{"formula": "SrZr3CS5", "sg": "No. 63", "xc": "DFT-r2SCAN", "magnetic moment per formula unit [μB]": 0.00}
{"formula": "intermetallic CoPtPdNi5", "sg": "No. 123", "xc": "rSCAN", "remark": "another spin order may be lower", "total magnetic moment [μB/formula unit]": 6.10}
{"formula": "rubidium barium plutonium oxide Rb3Ba2PuO6", "sg": "No. 12", "xc": "r2SCAN+U", "magnetic moment [μB/formula unit]": 3.0}
{"formula": "Cs2NaMoF6", "sg": "Fm-3m", "xc": "DFT-r2SCAN", "remark": "other calculations of this phase find no net moment", "magnetic moment [μB per formula unit]": 3.0}
{"formula": "intermetallic Ho4RhTl", "sg": "No. 216", "xc": "DFT-r2SCAN", "remark": "4f moments left out", "magnetic moment per formula unit [μB]": 0.00}
{"formula": "copper zinc gallium telluride CuZn2GaTe4", "sg": "No. 7", "xc": "DFT-r2SCAN", "magnetic moment [μB per formula unit]": 0.00}
{"formula": "tetrataenite (NiFe)", "xc": "DFT-PBEsol", "total magnetization [μB per formula unit]": 3.20}
{"formula": "actinium palladium phosphide AcPd2P2", "sg": "No. 139", "xc": "DFT-r2SCAN", "magnetic moment [μB per formula unit]": 0.00}
{"formula": "BiAs (bismuth arsenide)", "sg": "No. 12", "xc": "r2SCAN+rVV10", "net magnetisation per formula unit [μ_B]": 0.00}
{"formula": "magnesium nickel arsenide Mg3Ni2As", "sg": "No. 227", "xc": "DFT-r2SCAN", "total magnetization [μB per formula unit]": 0.00}
{"formula": "Na2NiRhO4", "sg": "P2/m", "xc": "r2SCAN+U", "total magnetization [μB per formula unit]": 1.00}
{"formula": "Mg4Zn4TeSe5S2", "sg": "No. 121", "xc": "DFT-r2SCAN", "total spin moment per formula unit [μB]": 0.00}
{"formula": "CoScF5", "sg": "C2/c", "xc": "r2SCAN+U", "magnetic moment per formula unit [μB]": 0.00}
{"formula": "FeO (iron monoxide)", "sg": "No. 12", "xc": "DFT-PBE", "remark": "other calculations of this phase find no net moment", "magnetic moment [μB per formula unit]": 3.43}
{"formula": "α-copper divanadate", "xc": "DFT-r2SCAN", "remark": "not the ground state", "net moment per formula unit [μB]": 2.00}
{"formula": "intermetallic BaPdMnGa", "sg": "No. 8", "xc": "TASK", "remark": "another spin order may be lower", "total spin moment [μB per formula unit]": 4.17}
{"formula": "Mn2Ti2F15", "sg": "C2", "xc": "r2SCAN+U+rVV10", "remark": "the magnetic order is undecided", "total spin moment [μB/formula unit]": 7.00}
{"formula": "intermetallic Gd2ScCu", "sg": "No. 139", "xc": "DFT-PBE", "magnetic moment [μB/formula unit]": 0.00}
{"formula": "Fe2CoNi", "sg": "P2/m", "xc": "DFT (LDA)", "magnetic moment [μB per formula unit]": 7.72}
{"formula": "Heusler LiNi2Ge", "sg": "No. 225", "xc": "DFT-r2SCAN", "total spin moment per formula unit [μB]": 0.00}
{"formula": "Cu2HgSnTe3Se", "sg": "No. 8", "xc": "DFT-r2SCAN", "magnetic moment [μB/formula unit]": 0.00}
{"formula": "Fe2Te3 (ferric telluride)", "sg": "No. 148", "xc": "DFT-r2SCAN", "remark": "another spin order may be lower", "total spin moment [μB per formula unit]": 4.65}
{"formula": "Ga2O (digallium monoxide)", "sg": "No. 164", "xc": "DFT-r2SCAN", "total spin moment per formula unit [μB]": 0.00}
{"formula": "Mg4Ir10CoNiB4", "sg": "P4/m", "xc": "DFT (LDA)", "remark": "another spin order may be lower", "total magnetic moment per formula unit [μB]": 2.17}
{"formula": "niobium molybdenum oxide Nb9MoO25", "sg": "No. 5", "xc": "r2SCAN+U", "magnetic moment [μB per formula unit]": 0.93}
{"formula": "Cs2BeI4", "sg": "Pnma", "xc": "r2SCAN+rVV10", "net moment per formula unit [μB]": 0.00}
{"formula": "uranium rhodium carbide U2RhC2", "sg": "No. 139", "xc": "mBEEF", "net magnetisation per formula unit [μ_B]": 2.57}
{"formula": "barium iron oxide Ba3Fe2O5", "sg": "No. 71", "xc": "DFT-PBEsol", "remark": "other calculations of this phase find no net moment", "magnetic moment [μB per formula unit]": 5.87}
{"formula": "Fe4SeTe3", "sg": "No. 42", "xc": "DFT-PBE", "remark": "another spin order may be lower", "net moment [μB/formula unit]": 7.65}
{"formula": "TiNiSb", "sg": "F-43m", "xc": "revTPSS", "total magnetic moment per formula unit [μB]": 0.00}
{"formula": "cesium lutetium aluminum oxide Cs8Lu3Al5O16", "sg": "No. 4", "xc": "DFT-r2SCAN", "total spin moment [μB/formula unit]": 0.00}
{"formula": "intermetallic RbSnBi", "sg": "No. 186", "xc": "DFT-PBE", "total spin moment [μB/formula unit]": 0.00}